Crystal  Symmetry  Method  Unit-cell volume [Å³]  Number of atoms in the cell
Al8Te2Se3S3  P3m1  MACE-MPA-0+D3(BJ) (machine-learned potential)  397.5  16